Computed values

CsRbLi4BiSb in Pmm2, at 2 GPa; HSE06; maximum distance from Rb to its first-shell neighbors 3.964 Å; volumetric strain -9.781 %